DFT results

formula & space group & method & cell volume V [Å³] & number of formula units Z & volume per atom [Å³] \\
\hline
C3NbSbTa4 & P-3m1 & r²SCAN+rVV10 & 264.2 & 2 & 14.68 \\